First-principles data

* LiTaO2 (P63/mmc), interstitial He: r²SCAN binding energy of a single interstitial He atom -2.27 eV, effective volume of one added helium atom 9.5 Å3, ΔM_tot of the cell on adding one He atom 0.00 μ_B